First-principles data

NbMoRu2Co4 (Cmmm, No. 65) by GGA-PBEsol => unit cell volume 196.7 Å³, number of atoms in the cell 16
fluorite TiO2 (Fm-3m) by rSCAN => conventional cell volume (12 atoms) 110.2 Å³
Li2PtIn (F-43m, No. 216) by r2SCAN meta-GGA => cell volume 253.5 Å³, number of formula units Z 4
Sc2AuAg3 (P4mm, No. 99) by r²SCAN+rVV10 => unit cell volume (Z = 1) 109.3 Å³
Mg2InN (R-3m, No. 166) by GGA-PBEsol => volume of the conventional unit cell (hexagonal axes) 201.7 Å³, number of atoms in the cell 12, volume per atom 16.81 Å³
NaH3Se2O6 (P2_1/c, No. 14) by r²SCANh => unit cell volume 286.3 Å³, number of atoms in the cell 24
TiMo2Si2C5 (P3m1, No. 156) by GGA-PBEsol => conventional cell volume 116.6 Å³, number of atoms in the cell 10, volume per atom 11.66 Å³
Co2B (I4/mcm, No. 140) by vdW-DF2 => volume of the conventional unit cell 110.6 Å³, number of atoms in the cell 12
Ca3NbVO8 (Cm) by vdW-DF-C09 => unit cell volume 353.3 Å³, number of formula units Z 2
Sb (Pm-3m) by GGA-PBEsol => unit-cell volume (1 atom) 29.29 Å³
ZnSnSbP (Cc, No. 9) by r²SCAN+rVV10 => cell volume V (Z = 4) 421.9 Å³
Mn3SnGe2 (P6/mmm, No. 191) by GGA-PBEsol => cell volume V 92.46 Å³, number of atoms in the cell 6